{"compound": "Ru2CoPtSi8", "space_group": "R3m", "method": "DFT (PBEsol)", "density [g/cm³]": 6.528, "mean distance to the nearest neighbour [Å]": 2.372, "lattice constant a [Å]": 3.801, "lattice constant c [Å]": 41.52, "mean distance from the Pt site to its 8 nearest neighbours [Å]": 2.497}
{"compound": "TaV2B6", "space_group": "R-3m", "method": "DFT (PBEsol)", "density [g/cm³]": 7.806, "mean distance to the nearest neighbour [Å]": 1.932, "lattice constant a [Å]": 5.235, "lattice constant c [Å]": 9.349, "mean distance from Ta to its 12 nearest neighbours [Å]": 2.345, "mean distance from V to its 12 nearest neighbours [Å]": 2.337}
{"compound": "K3Cd2Bi3", "space_group": "Cmcm", "method": "r2SCAN+rVV10", "density [g/cm³]": 5.89, "energy above competing phases [meV/atom]": 26, "cohesive energy [eV/atom]": 2.05, "states at Fermi level [per eV per atom]": 0.046}
{"compound": "Pd3Zn2Al", "space_group": "P4/mmm", "method": "DFT (r2SCAN)", "density [g/cm³]": 9.41, "energy above competing phases [meV/atom]": 9, "cohesive energy [eV/atom]": 3.84, "states at Fermi level [per eV per atom]": 0.37}
{"compound": "SrPt2Cd2", "space_group": "P4/mmm", "method": "DFT (r2SCAN)", "density [g/cm³]": 10.31, "energy above competing phases [meV/atom]": 13, "cohesive energy [eV/atom]": 3.70, "states at Fermi level [per eV per atom]": 0.34}
{"compound": "ordered Hg0.5Cd0.5O", "space_group": "C2/m", "method": "DFT (r2SCAN)", "density [g/cm³]": 8.84, "energy above competing phases [meV/atom]": -17, "cohesive energy [eV/atom]": 2.66}
{"compound": "Li2BeH4", "space_group": "Pnma", "method": "DFT (r2SCAN)", "density [g/cm³]": 0.77, "energy above competing phases [meV/atom]": -29}
{"compound": "K2NiP2", "space_group": "Cmcm", "method": "r2SCAN+rVV10", "density [g/cm³]": 2.77, "energy above competing phases [meV/atom]": -32, "cohesive energy [eV/atom]": 3.35}
{"compound": "Li2CaCrO4", "space_group": "I-42m", "method": "DFT (r2SCAN)", "density [g/cm³]": 3.27, "energy above competing phases [meV/atom]": 36, "cohesive energy [eV/atom]": 4.99}
{"compound": "MoCl3", "space_group": "Pnna", "method": "r2SCAN+U+rVV10", "density [g/cm³]": 3.41, "energy above competing phases [meV/atom]": 44, "measured": "MoCl3 (phase not stated): density 3.74 g/cm³"}
{"compound": "ZnMnPt2O6", "space_group": "Cmmm", "method": "DFT (r2SCAN)", "density [g/cm³]": 9.20, "cohesive energy [eV/atom]": 4.40, "states at Fermi level [per eV per atom]": 0.166}
{"compound": "CaAlGe", "space_group": "P-6m2", "method": "DFT (r2SCAN)", "density [g/cm³]": 3.38, "energy above competing phases [meV/atom]": 39, "cohesive energy [eV/atom]": 3.71, "states at Fermi level [per eV per atom]": 0.33}
{"compound": "UPS", "space_group": "P4/nmm", "method": "DFT (r2SCAN)", "density [g/cm³]": 8.33, "energy above competing phases [meV/atom]": -80, "cohesive energy [eV/atom]": 5.41, "states at Fermi level [per eV per atom]": 0.46}
{"compound": "BeCN2", "space_group": "P63/mmc", "method": "r2SCAN+rVV10", "density [g/cm³]": 2.52, "energy above competing phases [meV/atom]": 330, "cohesive energy [eV/atom]": 5.61}
{"compound": "V2Cu8Sb2H", "space_group": "P4/mmm", "method": "DFT (r2SCAN)", "density [g/cm³]": 8.65, "cohesive energy [eV/atom]": 3.67, "states at Fermi level [per eV per atom]": 0.257}
{"compound": "CaEu4N3", "space_group": "R3m", "method": "DFT (r2SCAN)", "density [g/cm³]": 6.35, "energy above competing phases [meV/atom]": -10, "cohesive energy [eV/atom]": 4.15, "states at Fermi level [per eV per atom]": 0.90}
{"compound": "NaSr2BiS4", "space_group": "Cmmm", "method": "DFT (r2SCAN)", "density [g/cm³]": 4.26}
{"compound": "ferroelectric LiNbO3", "method": "vdW-DF-cx", "density [g/cm³]": 4.63, "energy above competing phases [meV/atom]": -22, "measured": "density 4.7 g/cm³ (point group 3m, single crystal)"}
{"compound": "ScPdAl", "space_group": "Pnma", "method": "DFT (r2SCAN)", "density [g/cm³]": 5.62, "energy above competing phases [meV/atom]": -9, "cohesive energy [eV/atom]": 4.80, "states at Fermi level [per eV per atom]": 0.45}
{"compound": "K2NaSb", "space_group": "P6/mmm", "method": "DFT (PBE)", "density [g/cm³]": 1.80, "cohesive energy [eV/atom]": 1.74}
{"compound": "LaNd2Ta3O12", "space_group": "Cmc21", "method": "DFT (r2SCAN)", "density [g/cm³]": 7.95, "energy above competing phases [meV/atom]": 31}
{"compound": "BaAl4Te7", "space_group": "Pmn21", "method": "r2SCAN+rVV10", "density [g/cm³]": 4.73, "energy above competing phases [meV/atom]": 33, "cohesive energy [eV/atom]": 3.70}
{"compound": "BaNiP", "space_group": "P63/mmc", "method": "DFT (r2SCAN)", "density [g/cm³]": 5.71, "energy above competing phases [meV/atom]": 160, "cohesive energy [eV/atom]": 4.21, "states at Fermi level [per eV per atom]": 0.74}
{"compound": "ZrPd2Zn", "space_group": "P63/mmc", "system": "no spin", "method": "DFT (r2SCAN)", "density [g/cm³]": 9.04, "cohesive energy [eV/atom]": 4.51, "states at Fermi level [per eV per atom]": 0.494}